Ca₂Ni₄InGe₃ [P-4m2, No. 115]
functional: r2SCAN
Ge 4s orbital occupancy per atom: 1.5
germanium 4s band centre (filled states only, Fermi level at zero): -8.96 eV
Ge 4p orbital occupancy per atom: 3.3
germanium 4p band centre (filled states only, Fermi level at zero): -3.24 eV

Ba₂Pt₂Au [C2/c, No. 15]
functional: r2SCAN
Ba 5p orbital occupancy per atom: 6.0
barium 5p band centre (filled states only, Fermi level at zero): -13.90 eV
Pt 5d orbital occupancy per atom: 9.4
platinum 5d band centre (filled states only, Fermi level at zero): -2.78 eV
Au 5d orbital occupancy per atom: 9.8
gold 5d band centre (filled states only, Fermi level at zero): -4.57 eV

AuAsSe [P2₁/c, No. 14]
functional: r²SCAN+rVV10
Au 5d orbital occupancy per atom: 9.5
VBM-referenced center of mass of the occupied Au 5d partial DOS: -4.69 eV
As 4s orbital occupancy per atom: 1.8
VBM-referenced center of mass of the occupied As 4s partial DOS: -10.83 eV
As 4p orbital occupancy per atom: 3.2
VBM-referenced center of mass of the occupied As 4p partial DOS: -3.73 eV

CuSnGeTe3 [P21/m]
functional: r²SCAN+rVV10
Cu 3d orbital occupancy per atom: 9.8
copper 3d band centre (filled states only, Fermi level at zero): -2.70 eV
Sn 5s orbital occupancy per atom: 1.8
tin 5s band centre (filled states only, Fermi level at zero): -6.17 eV
Sn 5p orbital occupancy per atom: 2.0
Ge 4s orbital occupancy per atom: 1.8

SrIr₄Sn₆ [I-42m, No. 121]
functional: r2SCAN
Ir 5d orbital occupancy per atom: 8.2
iridium 5d band centre (filled states only, Fermi level at zero): -3.27 eV
Sn 5s orbital occupancy per atom: 1.5
tin 5s band centre (filled states only, Fermi level at zero): -8.13 eV
Sn 5p orbital occupancy per atom: 2.6
tin 5p band centre (filled states only, Fermi level at zero): -3.82 eV

BaRh₄As₁₂ [Im-3, No. 204]
functional: r2SCAN
Ba 5p orbital occupancy per atom: 5.9
barium 5p band centre (filled states only, Fermi level at zero): -14.48 eV
Rh 4d orbital occupancy per atom: 8.2
rhodium 4d band centre (filled states only, Fermi level at zero): -3.79 eV
As 4s orbital occupancy per atom: 1.7
arsenic 4s band centre (filled states only, Fermi level at zero): -11.97 eV

Pt3Ga5Si [C2/c]
functional: r2SCAN
Si 3p orbital occupancy per atom: 2.6
silicon 3p band centre (filled states only, Fermi level at zero): -4.08 eV

Sc₃SiSe₂ [Immm, No. 71]
functional: r2SCAN
Sc 3d orbital occupancy per atom: 1.9
scandium 3d band centre (filled states only, Fermi level at zero): -3.02 eV
Si 3p orbital occupancy per atom: 3.4
silicon 3p band centre (filled states only, Fermi level at zero): -2.19 eV
Se 4p orbital occupancy per atom: 4.8
selenium 4p band centre (filled states only, Fermi level at zero): -4.78 eV

Pt₂Cu₃Ga [C2/c, No. 15]
functional: r2SCAN
Ga 4p orbital occupancy per atom: 2.4
gallium 4p band centre (filled states only, Fermi level at zero): -4.51 eV

CaLa2P2 [P4/mbm]
functional: r²SCAN+rVV10
La 5d orbital occupancy per atom: 2.2
La 4f orbital occupancy per atom: 0.2
lanthanum 4f band centre (filled states only, Fermi level at zero): -1.96 eV
P 3p orbital occupancy per atom: 4.0
phosphorus 3p band centre (filled states only, Fermi level at zero): -2.66 eV

ordered TiTa₁.₅Nb₀.₅ [P2₁/m, No. 11]
functional: r2SCAN
Ti 3d orbital occupancy per atom: 2.8
titanium 3d band centre (filled states only, Fermi level at zero): -1.23 eV
Ta 5d orbital occupancy per atom: 4.1
tantalum 5d band centre (filled states only, Fermi level at zero): -1.67 eV
Nb 4d orbital occupancy per atom: 4.4
niobium 4d band centre (filled states only, Fermi level at zero): -1.61 eV

Sr₂PaVS₆ [P2₁/c, No. 14]
functional: r2SCAN
Pa 6d orbital occupancy per atom: 2.9
Pa 5f orbital occupancy per atom: 1.7
VBM-referenced center of mass of the occupied Pa 5f partial DOS: -1.83 eV
V 3d orbital occupancy per atom: 3.6
VBM-referenced center of mass of the occupied V 3d partial DOS: -1.92 eV
S 3p orbital occupancy per atom: 4.8